Crystal, Space group, Functional, Remark, Result, lab value
HP-KB3O5, C2/c, DFT (r2SCAN), -, 50 K vibrational entropy 8.1 J/(mol K); 100 K vibrational entropy 28.8 J/(mol K); 200 K vibrational entropy 72.9 J/(mol K); 298 K vibrational entropy 113.4 J/(mol K); 600 K vibrational entropy 218.7 J/(mol K); 1000 K vibrational entropy 317.7 J/(mol K), K2B6O10 (phase not stated): standard entropy = 251 J/(mol K)
tetragonal TiPt7Si2, I4/mmm, DFT (r2SCAN), -, E_hull 9 meV per atom; E_coh 6.23 eV/atom; total density of states (TDOS) at EF 0.25 per eV per atom; bare Sommerfeld coefficient 5.9 mJ/(mol K²); mass density 15.97 g/cc; formation energy with SOC -0.817 eV/atom, -
orthorhombic SrNiAl4, Pmma, DFT (r2SCAN), -, E_hull 15 meV per atom; E_coh 3.89 eV/atom; total density of states (TDOS) at EF 0.27 per eV per atom; bare Sommerfeld coefficient 3.90 mJ/(mol K²); mass density 3.69 g/cc, -
hexagonal ordered MoSe0.5S1.5, P-6m2, r²SCAN+rVV10, -, "constant-volume heat capacity (Cv, 50 K) 8.7 J/(mol K); constant-volume heat capacity (Cv, 100 K) 27.9 J/(mol K); constant-volume heat capacity (Cv, 200 K) 54.0 J/(mol K); constant-volume heat capacity (Cv, 298 K) 63.9 J/(mol K); constant-volume heat capacity (Cv, 600 K) 72.0 J/(mol K); constant-volume heat capacity (Cv, 1000 K) 73.8 J/(mol K)", -
trigonal Ba10(O2)(PO4)6, P-3, "a learned potential, harmonic, on a structure that the potential relaxed and DFT didn't", -, "ω_upper/ω_lower of the lowest phonon gap (MLIP, 1 if none) 1.42; MLIP zero-point energy E_ZPE 75.2 meV per atom; S_vib (298 K, MLIP) 979 J/(mol K)", -
orthorhombic Dy2ReC2, Pnma, DFT (r2SCAN), 4f levels left out, E_hull 0.0 meV per atom; total density of states (TDOS) at EF 0.37 per eV per atom; bare Sommerfeld coefficient 4.35 mJ/(mol K²); mass density 10.8 g/cc; formation energy with SOC -0.560 eV/atom, -
monoclinic NaBaBO3, C2/m, DFT (r2SCAN), -, 50 K vibrational entropy 11.4 J/(mol K); 100 K vibrational entropy 40.2 J/(mol K); 200 K vibrational entropy 94.2 J/(mol K); 298 K vibrational entropy 134.4 J/(mol K); 600 K vibrational entropy 219.0 J/(mol K); 1000 K vibrational entropy 289.2 J/(mol K), -
tetragonal Sc2ZrSnC, P4/mmm, DFT (r2SCAN), -, E_hull 57 meV per atom; E_coh 5.73 eV/atom; total density of states (TDOS) at EF 0.52 per eV per atom; bare Sommerfeld coefficient 6.10 mJ/(mol K²); mass density 5.57 g/cc; formation energy with SOC -0.805 eV/atom, -
CaHfRh2, P4/mmm, DFT (r2SCAN), -, E_hull 0.0 meV per atom; E_coh 5.61 eV/atom; total density of states (TDOS) at EF 0.36 per eV per atom; bare Sommerfeld coefficient 3.40 mJ/(mol K²); mass density 9.50 g/cc; formation energy with SOC -0.778 eV/atom, -
orthorhombic LaYCo2, Amm2, PBEsol+DMFT, -, electronic specific heat coefficient 8.864 mJ/(mol K²), -
monoclinic LuAl3O6, C2/c, "PET-MAD, harmonic, at constant volume, on a structure that the potential relaxed and DFT didn't", -, MLIP harmonic CV(298 K) 171 J/(mol K), -
cubic TiS2, Pa-3, PBEsol+DMFT, -, electronic specific heat coefficient 1.923 mJ/(mol K²), "TiS2 (P-3m1): Sommerfeld coefficient = 0.81 mJ/(mol K²) (powder, low-temperature heat capacity)"
Ag3BiBr2Cl6, C2/m, r²SCAN+rVV10, -, E_hull 38 meV per atom; E_coh 2.63 eV/atom; total density of states (TDOS) at EF 0.32 per eV per atom; bare Sommerfeld coefficient 9.0 mJ/(mol K²); mass density 4.90 g/cc; formation energy with SOC -0.683 eV/atom, -
tetragonal Y2Ag3Au, P4mm, DFT (r2SCAN), -, E_hull 10 meV per atom; E_coh 3.86 eV/atom; total density of states (TDOS) at EF 0.36 per eV per atom; bare Sommerfeld coefficient 5.10 mJ/(mol K²); mass density 9.14 g/cc; formation energy with SOC -0.490 eV/atom, -
tetragonal Ba2AuScO4, P4/mmm, "a learned potential, harmonic, on a structure that the potential relaxed and DFT didn't", -, "ω_upper/ω_lower of the lowest phonon gap (MLIP, 1 if none) 1.15; MLIP zero-point energy E_ZPE 48.9 meV per atom; S_vib (298 K, MLIP) 227.2 J/(mol K)", -
trigonal Zr2Ni6Al, P-3m1, DFT (r2SCAN), -, E_hull 74 meV per atom; E_coh 5.21 eV/atom; total density of states (TDOS) at EF 0.50 per eV per atom; bare Sommerfeld coefficient 10.53 mJ/(mol K²); mass density 7.79 g/cc, -